Calculated properties

GGA-PBEsol run on InZnPS [R3m, #160], on the lattice of ZnGaPS (remark: doubtful) finished: mean electronic relative permittivity = 8.198, long-wavelength refractive index (mean over directions) = 2.863
GGA-PBEsol run on InCdBiBr4Cl2 [C2] finished: mean electronic relative permittivity = 4.664, long-wavelength refractive index (mean over directions) = 2.160
GGA-PBEsol run on TlNaSSe [I2_12_12_1, #24] (remark: doubtful) finished: mean electronic relative permittivity = 6.286, long-wavelength refractive index (mean over directions) = 2.507
r²SCAN run on Mg2Ge3O8 [C2/m] finished: mean electronic relative permittivity = 3.284, long-wavelength refractive index (mean over directions) = 1.812
AK13 run on CsAg2TlCl4 [P2/m], on the lattice of CsK2TlCl4 finished: mean electronic relative permittivity = 2.604, long-wavelength refractive index (mean over directions) = 1.614
GAM run on Fr2AgAuS2 [C2/m] finished: mean electronic relative permittivity = 4.074, long-wavelength refractive index (mean over directions) = 2.018
GGA-PBEsol run on CuScSSe [C2/m, #12] (remark: doubtful) finished: mean electronic relative permittivity = 11.65, long-wavelength refractive index (mean over directions) = 3.414
GGA-PBEsol run on AlGaCdSSe3 [P1, #1] finished: mean electronic relative permittivity = 6.673, long-wavelength refractive index (mean over directions) = 2.583
AK13 run on WLiNa2O3F3 [R3, #146] finished: mean electronic relative permittivity = 2.289, long-wavelength refractive index (mean over directions) = 1.513, birefringence (extraordinary less ordinary index) = -0.100
GGA-PBEsol run on ZnLiCsO2 [I-4m2, #119] finished: mean electronic relative permittivity = 3.967, long-wavelength refractive index (mean over directions) = 1.992, birefringence (extraordinary less ordinary index) = -0.042
GGA-PBEsol run on ordered Hf0.5Zr0.5O2 [P-4m2, #115], 1 + 1 superlattice finished: mean electronic relative permittivity = 5.385, long-wavelength refractive index (mean over directions) = 2.320, birefringence (extraordinary less ordinary index) = -0.121
GGA-PBEsol run on ordered AgAlSTe0.5Se0.5 [P1, #1] (remark: doubtful) finished: mean electronic relative permittivity = 7.272, long-wavelength refractive index (mean over directions) = 2.697
r2SCAN+D4 run on ordered FrNaTe0.25Se0.75 [I4mm, #107] finished: mean electronic relative permittivity = 4.048, long-wavelength refractive index (mean over directions) = 2.012, birefringence (extraordinary less ordinary index) = -0.010
DFT-LDA run on vacancy-ordered double perovskite TiRb2Br6 finished: mean electronic relative permittivity = 4.281, long-wavelength refractive index (mean over directions) = 2.069, birefringence (extraordinary less ordinary index) = 0.000
GGA-PBEsol run on ordered NaAgBr1.5I0.5 [P4/mmm, #123] finished: mean electronic relative permittivity = 4.870, long-wavelength refractive index (mean over directions) = 2.207
r2SCAN+D4 run on GaAgBr4 [C2, #5] finished: mean electronic relative permittivity = 3.379, long-wavelength refractive index (mean over directions) = 1.838
GGA-PBEsol run on MgCaGe [F-43m, #216] (remark: doubtful) finished: mean electronic relative permittivity = 13.41, long-wavelength refractive index (mean over directions) = 3.663
r²SCAN run on ordered KBr0.5Cl0.5 [P4/mmm, #123], 3 + 3 superlattice finished: mean electronic relative permittivity = 2.347, long-wavelength refractive index (mean over directions) = 1.532, birefringence (extraordinary less ordinary index) = -0.002
GGA-PBEsol run on ordered Cd0.5Zn0.5S [P3m1, #156], +2% biaxial strain in the (0001) plane, other dimensions held (remark: doubtful) finished: mean electronic relative permittivity = 6.247, long-wavelength refractive index (mean over directions) = 2.499
r²SCAN run on InBr [Fm-3m] finished: mean electronic relative permittivity = 5.861, long-wavelength refractive index (mean over directions) = 2.421, birefringence (extraordinary less ordinary index) = 0.000; vs measured: InBr (Cmcm): electronic permittivity = 6.5
GGA-PBEsol run on IrAsSe [P2_13, #198] finished: mean electronic relative permittivity = 17.10, long-wavelength refractive index (mean over directions) = 4.136, birefringence (extraordinary less ordinary index) = 0.000
r²SCAN run on LuSc3S4F4 [I4mm], +2.25% biaxial strain in the (110) plane (remark: doubtful) finished: mean electronic relative permittivity = 6.956, long-wavelength refractive index (mean over directions) = 2.637
GGA-PBEsol run on Sc2SSeH2 [P-3m1, #164] (remark: doubtful) finished: mean electronic relative permittivity = 12.04, long-wavelength refractive index (mean over directions) = 3.470
GGA-PBEsol run on GaAgGeSe4 [I-4, #82], +2.4% uniaxial strain along [100] (remark: doubtful) finished: mean electronic relative permittivity = 9.579, long-wavelength refractive index (mean over directions) = 3.095
HLE16 run on Al5P4As [I-4] finished: mean electronic relative permittivity = 6.843, long-wavelength refractive index (mean over directions) = 2.616
GGA-PBEsol run on NaRb5O2Te [P4/mmm, #123] (remark: doubtful) finished: mean electronic relative permittivity = 3.823, long-wavelength refractive index (mean over directions) = 1.955
r²SCAN run on ordered Ba2SnSe0.5S3.5 [P1, #1] (remark: doubtful: the cells may differ in a second way, such as a distortion that only some of them made, so their differences needn't come from the stated change) finished: mean electronic relative permittivity = 4.609
DFT-LDA run on WPbBaO6 [P312, #149], at 6 GPa finished: mean electronic relative permittivity = 5.140, long-wavelength refractive index (mean over directions) = 2.267
GGA-PBEsol run on BaTe3 [P-42_1m, #113] (remark: doubtful: the cells may differ in a second way, such as a distortion that only some of them made, so their differences needn't come from the stated change) finished: mean electronic relative permittivity = 18.04
r2SCAN+D3(BJ) run on CdBaF4 [Cmcm, #63] finished: mean electronic relative permittivity = 2.306, long-wavelength refractive index (mean over directions) = 1.519
r2SCAN+D4 run on MgCd2Se3 [Cc] finished: mean electronic relative permittivity = 5.539, long-wavelength refractive index (mean over directions) = 2.354
GGA-PBEsol run on SrGeO2 [Pmmn, #59] finished: mean electronic relative permittivity = 4.048, long-wavelength refractive index (mean over directions) = 2.012